Computed values

SevenNet-l3i5 (machine-learned potential) predicts that ordered Cs0.5Rb0.5LaO2 (space group P-6m2, #187) ([1-100] axis strained uniaxially by -3%) has an E_strain of 6.687 meV atom⁻¹ and an axial stress under uniaxial loading (tensile positive) of -3.387 GPa.
PET-OMAD-S (machine-learned potential) predicts that SrZrO3 (space group Cmcm) (+1.8% shear strain between [100] and [001]) has an E_strain of 1.111 meV atom⁻¹ and a shearing stress (τ) of 1.441 GPa.
r2SCAN meta-GGA predicts that SiGe3N4O2 (space group P1) (+4.5% biaxial strain in the (001) plane, other dimensions held) (remark: doubtful: two programs disagree under PBEsol) has an E_strain of 44.51 meV atom⁻¹.
MEAM (force field) gives cubic titanium trialuminide ([110] axis strained uniaxially by +0.5%) an E_strain of 0.191 meV atom⁻¹ and an axial stress under uniaxial loading (tensile positive) of 0.740 GPa.
DFT (PBEsol) gives SrLaPSe (space group R3m, #160) (+1.6% equibiaxial strain in (0001), other strain components zero) an E_strain of 6.031 meV atom⁻¹ and a half-trace of the in-plane stress tensor (compression negative) of 2.060 GPa.
CHGNet 0.3.0 (machine-learned potential) gives GaCoF6 (gallium cobalt fluoride) (space group R-3, #148) ([0001] axis strained uniaxially by -1.5%) an E_strain of 0.354 meV atom⁻¹ and an axial stress under uniaxial loading (tensile positive) of -0.638 GPa.
PET-OMat-S (machine-learned potential) predicts that Ruddlesden-Popper strontium orthotitanate ([110] axis strained uniaxially by +1.5%) has an E_strain of 1.781 meV atom⁻¹ and an axial stress under uniaxial loading (tensile positive) of 2.707 GPa.
r2SCAN meta-GGA predicts that CdSn5Te6 (cadmium tin telluride) (space group C2/m, #12) ((001)-plane biaxial strain: +1%) has an E_strain of 1.217 meV atom⁻¹ and a half-trace of the in-plane stress tensor (compression negative) of 0.634 GPa.